MgCd2PbSSe3 (Pm) (on the lattice of MgCd2HgSSe3) was studied in PBEsol, where its lowest optical phonon at the zone centre (negative if imaginary) equals 15.16 cm⁻¹.

1T-chromium diselenide was studied in r2SCAN+U+rVV10, where its exfoliation energy equals 29.8 meV/Å² and its exfoliation energy without the dispersion term equals 12.7 meV/Å².

Within r2SCAN shifted to the HSE06 gap, Sc2DyTl3S6 (C2/m, no. 12) (remark: 4f levels left out) is found to have a computed onset above band gap of 1.24 eV, an onset of direct absorption at 10 per μm of 3.17 eV, a direct absorption at 589 nm of 0.00 per μm and an efficiency of an ideal solar cell 0.5 μm thick by direct absorption of 4.6 %.

Zn2HgTl2I6 (P-1, no. 2) was studied in r2SCAN+rVV10, where its field gradient Vzz (Tl) equals -7.89 ×10²¹ V/m², its field gradient's asymmetry (Tl) equals 0.93, its field gradient Vzz (Zn) equals -4.07 ×10²¹ V/m², its field gradient's asymmetry (Zn) equals 0.77, its quadrupole coupling size (Zn) equals 12.0 MHz and its highest NQR line (Zn) equals 3.30 MHz.

Within r2SCAN+U, Rb2UBrCl6 (P1) is found to have a field gradient Vzz (Br) of -2.96 ×10²¹ V/m², a field gradient's asymmetry (Br) of 0.58, a quadrupole coupling size (Br) of 22.1 MHz and a highest NQR line (Br) of 11.7 MHz.

Hole carriers in layered perovskite strontium pyroniobate (Cmc21, no. 36) was studied in HSE06 with spin–orbit coupling, where its Seebeck coefficient at 900 K (doping 1e+18 per cm³) equals 809 μV/K, its Seebeck coefficient at 900 K (doping 1e+19 per cm³) equals 611 μV/K, its Seebeck coefficient at 900 K (doping 1e+20 per cm³) equals 413 μV/K and its Seebeck coefficient at 900 K (doping 1e+21 per cm³) equals 220 μV/K.

Within r2SCAN+U, PaMn2Rb3O8 (C2, no. 5) is found to have an electrons per atom (filled shells, Rb 4p) of 6.0, a band centre from the valence band top (filled shells, Rb 4p) of -10.37 eV, an electrons per atom (filled shells, Mn 3d) of 4.9, a band centre from the valence band top (filled shells, Mn 3d) of -4.23 eV, an electrons per atom (filled shells, Pa 6d) of 1.7 and a band centre from the valence band top (filled shells, Pa 6d) of -4.30 eV.

Within r2SCAN, OsBa3NaO6 (R-3c, no. 167) is found to have a distance to the next valence band of its spin of 0.00 eV.